Computed values

rhombohedral ErKTe2 [R-3m, no. 166] | r²SCAN | volume of the unit cell (hexagonal axes, Z = 3): 420.0 Å³ | volume per atom: 35.00 Å³
TlAsS2 [P21/c] | BEEF-vdW | volume of the unit cell (32 atoms): 980.5 Å³ | volume per atom: 30.64 Å³
MnRh4Ga3 [Fd-3m] | r²SCAN | volume of the unit cell (128 atoms): 1741 Å³
monoclinic Ge3La2V2 [Pm, no. 6] | r²SCAN | volume of the unit cell: 1360 Å³ | number of formula units Z: 9
spinel CdSc2Se4 | HSE | volume of the unit cell (56 atoms): 1435 Å³
monoclinic As3CoKO9 [Cc, no. 9] | PBE+U | volume of the unit cell (56 atoms): 886.5 Å³
monoclinic O5Ra3SSr3 [Cm, no. 8] | GGA-PBEsol | volume of the unit cell (Z = 2): 523.6 Å³
rhombohedral C2Nb3 [R-3c, no. 167] | PET-OMat-S (machine-learned potential) | volume of the unit cell (hexagonal axes): 396.0 Å³ | number of atoms in the cell: 30
tetragonal ordered NiWSi1.5Ge0.5 [P4mm, no. 99] | HSE | volume of the unit cell: 103.5 Å³ | number of atoms in the cell: 8
Ga3P4 [Cm] | r2SCAN+rVV10 | volume of the unit cell (140 atoms): 2772 Å³ | volume per atom: 19.80 Å³
cubic indium metal (In) [Im-3m, no. 229] | PET-MAD-S 1.6 (machine-learned potential) | volume of the unit cell: 52.85 Å³ | number of atoms in the cell: 2
tetragonal HgSb2Si [P4/mmm, no. 123] | MACE-MPA-0 (machine-learned potential) | volume of the unit cell: 110.9 Å³ | number of atoms in the cell: 4
tetragonal ordered Ga0.5Al0.5Sb [P-4m2, no. 115] | GGA-PBE | volume of the unit cell: 240.2 Å³ | number of atoms in the cell: 8
tetragonal GeO2Zn [P4/nmm, no. 129] | GGA-PBE | volume of the unit cell (Z = 2): 123.1 Å³ | volume per atom: 15.39 Å³
tetragonal P2ScV2Zr [I4mm, no. 107] | GGA-PBEsol | volume of the unit cell: 179.2 Å³ | number of formula units Z: 2
rhombohedral Ni9TiYZr [R3m, no. 160] | r²SCAN | volume of the unit cell (hexagonal axes): 468.1 Å³ | number of atoms in the cell: 36